DFT results

Au2In (No. 140) / PBEsol / volume of the conventional unit cell (12 atoms): 244.3 Å³ / volume per atom: 20.36 Å³
H4SnN2F2 (C2/m) / rev-vdW-DF2 / unit-cell volume (Z = 2): 170.4 Å³
Ca2CuGe2 (C2/m) / r²SCAN / cell volume V: 425.2 Å³ / number of formula units Z: 4
AuInIrZr (No. 216) / HSE06 / conventional cell volume: 291.7 Å³ / number of atoms in the cell: 16 / volume per atom: 18.23 Å³
In6AlGa3P2As8 (C2) / PBEsol / cell volume V: 1014 Å³ / number of formula units Z: 2
Al2InP3 (No. 25) / PBE / unit cell volume: 270.3 Å³ / number of atoms in the cell: 12 / volume per atom: 22.53 Å³
Cd2Mn2SSe3 (No. 1) / r²SCAN / volume of the unit cell: 208.6 Å³ / number of formula units Z: 1
V4ZnC2Sb (P-6m2) / r²SCAN / unit-cell volume (Z = 1): 102.2 Å³
CoNi2Pd (No. 123) / HISS (remark: doubtful: it relaxed to a cell whose proportions differ from the given one's by over 8%) / unit cell volume: 52.34 Å³ / number of atoms in the cell: 4
NaCl-type lutetium mononitride / rev-vdW-DF2 / volume of the unit cell (Z = 4): 106.2 Å³
Ge7SiW4 (No. 44) / PBEsol / unit-cell volume: 353.3 Å³ / number of formula units Z: 2
Mn3C (Pnma) / MACE-MPA-0 (machine-learned potential) / unit cell volume (16 atoms): 147.1 Å³
Bi2O7Sr2 (No. 74) / optB88-vdW / unit cell volume: 698.2 Å³ / number of atoms in the cell: 44
Li2NbO6V (No. 148) / PBE+U / unit cell volume (hexagonal axes): 305.5 Å³ / number of formula units Z: 3 / volume per atom: 10.18 Å³
AuIr5 (No. 123) / optB88-vdW / cell volume V: 91.23 Å³ / number of formula units Z: 1
Au2O7V2 (No. 2) / r²SCAN+U / cell volume V: 348.5 Å³ / number of atoms in the cell: 22